Compound & Symmetry & Method & Remark & Result \\
\hline
CaAsP & C2 & r2SCAN & signs depend on the cell's orientation & electro-optic tensor element r43 -0.14 pm/V; electro-optic tensor element r52 0.12 pm/V \\
Ag2Al2TeS3 & C2 & r2SCAN & signs depend on the cell's orientation & electro-optic tensor element r12 -0.72 pm/V; electro-optic tensor element r61 -0.27 pm/V \\
GeNb2O6 & R3 & r2SCAN & signs depend on the cell's orientation & electro-optic tensor element r22 7.28 pm/V; electro-optic tensor element r51 -4.68 pm/V; electro-optic tensor element r33 2.26 pm/V; electro-optic tensor element r11 -0.96 pm/V; electro-optic tensor element r41 0.53 pm/V; electro-optic tensor element r13 -0.21 pm/V \\
Cd2ZnSe3 & Imm2 & r²SCAN and r²SCAN+rVV10 & signs depend on the cell's orientation & electro-optic tensor element r42 3.46 pm/V; electro-optic tensor element r23 3.41 pm/V; electro-optic tensor element r51 -3.31 pm/V; electro-optic tensor element r13 -3.06 pm/V; electro-optic tensor element r33 0.17 pm/V \\
Al17O21N3 & P1 & r2SCAN & signs depend on the cell's orientation & electro-optic tensor element r31 -0.09 pm/V; electro-optic tensor element r53 -0.08 pm/V; electro-optic tensor element r22 -0.07 pm/V; electro-optic tensor element r62 0.05 pm/V; electro-optic tensor element r43 0.03 pm/V; electro-optic tensor element r11 -0.02 pm/V \\
Tb3CuSnS7 & P63 & r2SCAN & signs depend on the cell's orientation & electro-optic tensor element r33 1.34 pm/V; electro-optic tensor element r51 -0.66 pm/V; electro-optic tensor element r13 -0.38 pm/V; electro-optic tensor element r41 -0.06 pm/V \\
BaSrPdO3 & Imm2 & r2SCAN & signs depend on the cell's orientation & electro-optic tensor element r23 5.87 pm/V; electro-optic tensor element r33 1.36 pm/V; electro-optic tensor element r42 1.28 pm/V; electro-optic tensor element r51 0.04 pm/V; electro-optic tensor element r13 0.04 pm/V \\